r2SCAN run on hexagonal Hf4ZnC2Bi (P-6m2) finished: energy width ΔE of the hyperbolic window = 0.00 eV, mean ε2 over 800–2500 nm (interband only, no Drude term) = 38
r2SCAN+rVV10 shifted to the HSE06 gap run on monoclinic C4H18Cl4MnN8O4 (P21/c) finished: principal refractive index at 589 nm (29° from a) = 1.55, n (E ∥ b, λ = 589 nm) = 1.70, n at 589 nm along the indicatrix axis 11° from the crystallographic c axis = 1.72
r2SCAN run on tetragonal ordered Cs0.5Rb0.5LiTe (P4mm) finished: formation energy per atom = -1.26 eV per atom
r2SCAN run on orthorhombic scandium nickel silicide (Sc5Ni4Si6) (Immm) (remark: metallic, and in good metals electrons carry most of the heat) finished: Pugh ratio (K/G) = 1.57, v_l = 7.35 km s⁻¹, shear wave velocity = 4.32 km s⁻¹, average sound velocity = 4.79 km s⁻¹, Debye temperature (Θ_D) = 575 K, κ_L,min = 1.4 W/(m·K)